Calculated properties

hexagonal Zr5Sb3S (P6_3/mcm); DFT (r2SCAN); ΔEf -1.06 eV per atom
rhombohedral Ti2GaAl3 intermetallic (R-3m); PBEsol+DMFT; largest screened d-shell local moment in the paramagnetic phase 0.129 μB; largest instantaneous d-electron local moment 1.651 μB
Y2CoNi4Si3 (P-4m2), on the lattice of Y2CoNi4Ge3; DFT (r2SCAN); density of electronic states g(E) within roughly 0.2 eV on either side of the Fermi level 0.643 states/eV per atom; electron spin polarization in an energy window around EF -11.14 %; highest spin magnetic moment among all atomic sites 1.975 μB
monoclinic barium copper hafnium selenide (Ba2Cu2HfSe5) (C2/m); hybrid DFT (HSE06); calculated minimum direct band gap 1.01 eV; calculated Eg (with SOC) 0.68 eV; calculated minimum vertical band gap in the presence of SOC 0.96 eV
FeRhS4 (P21/c); DFT (r2SCAN); average QTAIM atomic volume of Fe 9.4 Å^3; average QTAIM atomic volume of Rh 13.8 Å^3; average QTAIM atomic volume of S 15.7 Å^3
orthorhombic nickel cobalt silicide (NiCo3Si8) (Cmmm), -2.4% biaxial strain in the (001) plane; DFT (PBEsol); average volume per atom 12.2 Å^3/atom
orthorhombic YAuAl intermetallic (Pnma); DFT (r2SCAN); Y 4d electron count per atom (filled states) 2.1; centroid of the occupied Y 4d PDOS (EF = 0) -2.44 eV; Au 5d electron count per atom (filled states) 9.5; centroid of the occupied Au 5d PDOS (EF = 0) -5.41 eV; Al 3p electron count per atom (filled states) 2.5; centroid of the occupied Al 3p PDOS (EF = 0) -2.65 eV
tetragonal lanthanum gallium oxide (LaGaO3) (I4/mcm), n-type carriers; HSE06 + spin-orbit coupling; Seebeck coefficient (1e+18 cm⁻³ doping, 300 K) -415 μV K⁻¹; Seebeck coefficient (1e+19 cm⁻³ doping, 300 K) -226 μV K⁻¹; Seebeck coefficient (1e+20 cm⁻³ doping, 300 K) -78 μV K⁻¹
monoclinic YLaRbKTe4 (P2/m), +1.6% biaxial strain in the (001) plane; PET-OMat-S (machine-learned potential); wavenumber of the lowest-lying optical phonon at the Brillouin zone centre (negative if imaginary) 44.66 cm-1
tetragonal sodium yttrium cadmium oxide (NaYCd2O4) (I4/mmm); DFT (r2SCAN); distance to the convex hull 18 meV atom⁻¹; cohesion energy 4.47 eV per atom; crystallographic density Dx 6.37 g/cm3
amorphous Hf77La18Ba5 oxide; r2SCAN+rVV10 (remark: a learned potential made the glass; this method failed its lab check; its conductivities tend to be low); thermal conductivity at 600 K from Allen-Feldman theory 0.860 W/(m K)
trigonal ZnCoBa2O2S2 (P3m1), +3.6% biaxial strain in the (0001) plane; v2-sregTM; net magnetic moment μ 0.37 μB per atom
cubic thallium magnesium chloride (Tl6MgCl8) (Fm-3m); r2SCAN+rVV10; electron DOS effective mass 0.33 m0; CB effective density of states at 300 K 4.8e+18 cm^-3; splitting between the lowest and second-lowest conduction bands 0.39 eV; hole effective mass 0.74 m0; hole density-of-states effective mass 1.9 m0; effective density of states at the valence band edge at 300 K 6.5e+19 cm^-3
h-BN, +4.5% shear strain between [11-20] and [1-100]; DFT-LDA; strain-induced change in total energy 19.24 meV atom⁻¹; shear stress component 15.72 GPa
C8H11N3O3S (P-1); r2SCAN+rVV10; hole effective mass at 16° from [101] 10 m0; hole effective mass at 16° from [110] 17 m0; hole effective mass at 12° from [1−1−1] 37 m0
cubic K2CsSb; r2SCAN and r2SCAN+rVV10; highest polar LO phonon frequency 126 cm-1
orthorhombic SnPb4S3Se2 (Imm2), -1% biaxial strain in the (100) plane; SevenNet-l3i5 (machine-learned potential); wavenumber of the lowest-lying optical phonon at the Brillouin zone centre (negative if imaginary) -109.6 cm-1
Sr2PdTiO6 (I4/m), holes; HSE06 + spin-orbit coupling; Seebeck coefficient (1e+18 cm⁻³ doping, 900 K) 899 μV K⁻¹; Seebeck coefficient (1e+19 cm⁻³ doping, 900 K) 701 μV K⁻¹; Seebeck coefficient (1e+20 cm⁻³ doping, 900 K) 502 μV K⁻¹; Seebeck coefficient (1e+21 cm⁻³ doping, 900 K) 306 μV K⁻¹
tetragonal iridium indium germanide (Ir2InGe) (P4/mmm); MS2 (remark: doubtful: it includes the strain energy of another functional's geometry); ΔEf -0.15 eV per atom
LuY15O24 (C2), at 600 K; DFT (r2SCAN); frequency ω at which the normalized cumulative κL of 100 nm grains reaches 50% 69 cm-1; frequency ω at which the normalized cumulative κL of 100 nm grains reaches 90% 172 cm-1
rhombohedral Mn2Mg2S3Se (R3m); DFT (PBEsol) (remark: not the ground state); c44 12.93 GPa; highest spin magnetic moment among all atomic sites 4.243 μB; isotropic Poisson ratio (VRH) 0.380; polycrystalline longitudinal sound velocity 5.116 km s⁻¹; isotropic aggregate VS 2.248 km s⁻¹; Debye temperature derived from elastic moduli 267.0 K
SrV2TeO8 (C2/m); DFT (r2SCAN); bulk modulus B0 51 GPa
rhombohedral CdBaAsI (R-3m); r2SCAN+rVV10; distance to the convex hull 72 meV atom⁻¹; cohesion energy 3.23 eV per atom; crystallographic density Dx 5.36 g/cm3; formation enthalpy with spin-orbit coupling -1.209 eV per atom
UI2Cl (Cmcm); r2SCAN+rVV10; mh* (∥ a) 0.67 m0; c-axis hole mass mh,c 12 m0
tetragonal In2AgAsS2 (I-4m2), valence-band holes; HSE06 + spin-orbit coupling; peak thermoelectric power factor per relaxation time at 300 K 9.3 ×10¹⁰ W/(m K² s); peak thermoelectric power factor per relaxation time at 600 K 28 ×10¹⁰ W/(m K² s); peak thermoelectric power factor per relaxation time at 900 K 48 ×10¹⁰ W/(m K² s)
triclinic In4K4AsP3 (P1); DFT (PBEsol) (remark: doubtful: it relaxed to a cell whose proportions differ from the given one's by over 8%); reciprocal of the direction-averaged inverse hole effective mass 0.882 m0; maximum zone-centre phonon frequency ω_max of the modelled cell 273.0 cm-1; ΔH_mix relative to KInP (C2/m) and KInAs (C2/m) 1.244 meV atom⁻¹
Be2TeSe (P-4m2), electrons; HSE06 + spin-orbit coupling; peak thermoelectric power factor per relaxation time at 300 K 4.8 ×10¹⁰ W/(m K² s); peak thermoelectric power factor per relaxation time at 600 K 18 ×10¹⁰ W/(m K² s); peak thermoelectric power factor per relaxation time at 900 K 38 ×10¹⁰ W/(m K² s)
chalcopyrite SnZnN2; DFT (r2SCAN); average on-site force constant of Zn 145 N/m; average on-site force constant of Sn 360 N/m; average on-site force constant of N 247 N/m
HfSSe on PtSTe; r2SCAN+rVV10 with HSE06 band edges; Ec(HfSSe) - Ec(PtSTe) -0.896 eV
monoclinic Mg3Zn4Ga2 intermetallic (C2/m); DFT (r2SCAN); ε2^inter(0.5 eV) 73; ε2^inter(0.75 eV) 71; ε2^inter(1 eV) 47; ε2^inter(1.25 eV) 27; ε2^inter(1.5 eV) 20; ε2^inter(2 eV) 46
rhombohedral La4Te3S (R-3m); DFT-LDA; crystallographic density Dx 6.77 g/cm3; E_compound − E_competing phases 14 meV atom⁻¹; Fermi-level density of states 0.59 per eV per atom
Zn3Mo2N4 (P-3m1); DFT (r2SCAN); ΔEf -0.32 eV per atom